Computed values

Within rMS-RPBEl, the (010) ordered In<sub>0.2</sub>Al<sub>0.8</sub>As<sub>0.4</sub>Sb<sub>0.6</sub> surface [Cm, no. 8] (4.3 Å thick film) is found to have a surface electron affinity of 3.49 eV.
Within HSE06, the (100) surface of AgNiF5 [C2/c] (ending in F over F and AgNiF, from the bulk band edges) is found to have a surface electron affinity of 7.53 eV.
Within r2SCAN+U, the (100) surface of BaNd2NiO5 [Immm] (ending in BaNd2NiO5 over BaNd2NiO5, from the bulk band edges) (remark: 4f levels left out) is found to have a surface electron affinity of 1.34 eV.
Within GAM, a two-dimensional (2D) nanosheet of ordered InTe<sub>0.25</sub>Se<sub>0.5</sub>S<sub>0.25</sub> (remark: doubtful) is found to have an electron affinity of 4.21 eV.
the (110) Mg<sub>4</sub>MnTe<sub>4</sub>Se surface [I-4, no. 82] (outermost layer half a plane of Mn, subsurface Te, from the bulk band edges) was studied in r2SCAN+rVV10, where its surface electron affinity equals 4.23 eV.
The (010) surface of KCuNpS3 [Cmcm] (ending in K over 2 S, from the bulk band edges) was studied in r2SCAN, where its surface electron affinity equals 2.06 eV.
The (20-3) surface of Pb2CdO2Cl2 [C2/m] (ending in Cl over Pb, Cd and O, from the bulk band edges) was studied in HSE06, where its surface electron affinity equals 3.29 eV.
the (112) ordered Zr<sub>0.75</sub>Ti<sub>0.25</sub>O<sub>2</sub> surface [I-42m, no. 121] (outermost layer 2 O, subsurface O, from the bulk band edges) was studied in HSE06, where its surface electron affinity equals 3.13 eV.
The (100) surface of C2H2F3KO4S [P21/c] (ending in F over F and H, from the bulk band edges) was studied in r2SCAN+rVV10, where its surface electron affinity equals 0.67 eV.
Within r2SCAN+U+rVV10, the (010) face of Bi<sub>2</sub>CoO<sub>3</sub>(SO<sub>4</sub>) [Pbcm, no. 57] (outermost layer BiO, subsurface 2 O, from the bulk band edges) is found to have a surface electron affinity of 2.24 eV.
Within HSE12, the (001) face of VMoTaO<sub>6</sub> (vanadium molybdenum tantalum oxide) [P-42<sub>1</sub>m, no. 113] (17.1 Å thick film) (remark: doubtful) is found to have a surface electron affinity of 4.07 eV.
Within HSE06, the (100) surface of Ag2Cu(NO3)4 [P-1] (ending in 2 O (out of NO3) over NO, half a plane of O and N, from the bulk band edges) is found to have a surface electron affinity of 4.74 eV.